CaLu2O4 (Pnma); r2SCAN; density 8.20 g/cm3; formation energy ΔE_cp relative to the most competing phases 32 meV atom⁻¹; cohesive energy (E_coh) 6.80 eV per atom [observed: density 8.09 g/cm³ (CaFe2O4 type, single crystal, X-ray diffraction)]
delta-LiAlO2; r2SCAN; density 3.53 g/cm3; formation energy ΔE_cp relative to the most competing phases 35 meV atom⁻¹; cohesive energy (E_coh) 5.65 eV per atom [observed: density 3.51 g/cm³ (δ)]
GdCoGe (Pnma); r2SCAN; density 8.88 g/cm3; formation energy ΔE_cp relative to the most competing phases 42 meV atom⁻¹; cohesive energy (E_coh) 4.78 eV per atom; Fermi-level density of states 0.71 per eV per atom
YNi4Si2 (P42/mnm), spin-unpolarized; r2SCAN; density 6.81 g/cm3; cohesive energy (E_coh) 5.23 eV per atom; Fermi-level density of states 0.77 per eV per atom
BaMoO4 (I41/amd); r2SCAN; density 4.30 g/cm3; formation energy ΔE_cp relative to the most competing phases 35 meV atom⁻¹; cohesive energy (E_coh) 5.90 eV per atom [observed: BaMoO4 (scheelite, I41/a): density 4.975 g/cm³]
Cs3AuPbGe3 (Pmn21); r2SCAN+rVV10; density 5.68 g/cm3; formation energy ΔE_cp relative to the most competing phases 22 meV atom⁻¹; cohesive energy (E_coh) 3.01 eV per atom
HfTaC2 (P4/mmm); PBEsol; density 13.83 g/cm3; mean nearest-neighbour (NN) spacing 2.253 angstrom; average distance d_avg from Ta to the 6 nearest atoms 2.258 angstrom; average distance d_avg from Hf to the 6 nearest atoms 2.258 angstrom [observed: Ta0.5Hf0.5C (alloy, rock salt, Fm-3m): density 13.6 g/cm³ (X-ray diffraction)]
BaNb2O5 (I-4m2); r2SCAN; density 6.48 g/cm3; cohesive energy (E_coh) 6.61 eV per atom; Fermi-level density of states 0.207 per eV per atom
Ca (I4/mmm); r2SCAN; density 1.54 g/cm3; Fermi-level density of states 1.522 per eV per atom [observed: Ca (Fm-3m): density 1.54 g/cm³ (given as relative density)]
HgICl (Pmmn); rev-vdW-DF2; density 5.95 g/cm3; formation energy ΔE_cp relative to the most competing phases 34 meV atom⁻¹
SrCd2I6 (P-31m); r2SCAN+rVV10; density 5.04 g/cm3; formation energy ΔE_cp relative to the most competing phases 25 meV atom⁻¹; cohesive energy (E_coh) 2.58 eV per atom
Na2Li3Si2H13 (P-1); r2SCAN; density 1.20 g/cm3; formation energy ΔE_cp relative to the most competing phases 60 meV atom⁻¹; cohesive energy (E_coh) 2.47 eV per atom
NaLuP2S6 (P-1); r2SCAN; density 3.37 g/cm3; formation energy ΔE_cp relative to the most competing phases -26 meV atom⁻¹; cohesive energy (E_coh) 4.04 eV per atom
BiRhTe (P213); r2SCAN; density 10.30 g/cm3; formation energy ΔE_cp relative to the most competing phases -75 meV atom⁻¹; cohesive energy (E_coh) 3.75 eV per atom [observed: BiRhTe (pyrite type): density 10.61 g/cm³ (298 K, X-ray density)]
SiP2 (C2); r2SCAN+rVV10; density 2.64 g/cm3; formation energy ΔE_cp relative to the most competing phases 150 meV atom⁻¹; cohesive energy (E_coh) 3.99 eV per atom
LiMnF4 (P21/c); r2SCAN; density 3.52 g/cm3; formation energy ΔE_cp relative to the most competing phases -15 meV atom⁻¹; cohesive energy (E_coh) 4.37 eV per atom